## Ta5Mo (space group P4/mmm)
vdW-DF2 results
conventional cell volume (Z = 1): 113.1 Å³

## FeCo2NiB4 (space group Pm, #6)
PBEsol results
cell volume (8 atoms): 60.82 Å³
volume per atom: 7.603 Å³

## MnFePtPd (space group P4mm)
PBE results
remark: not the ground state
unit-cell volume: 58.89 Å³
number of formula units Z: 1

## Ba4PtHg3 (space group P4/mmm)
r2SCAN+rVV10 results
unit cell volume (Z = 1): 261.5 Å³

## Hf4InC2Sb (space group P-6m2)
r2SCAN results
unit cell volume (8 atoms): 139.2 Å³

## platinum ditelluride (PtTe2) (space group Pa-3, #205)
PET-OMat-S (machine-learned potential) results
unit-cell volume: 298.5 Å³
number of atoms in the cell: 12

## Ag5NBr2 (space group R-3m)
PBE results
unit-cell volume (hexagonal axes): 523.1 Å³
number of atoms in the cell: 24

## Al2BNAsP (space group Cm, #8)
PET-OMAD-S (machine-learned potential) results
unit-cell volume: 173.7 Å³
number of formula units Z: 2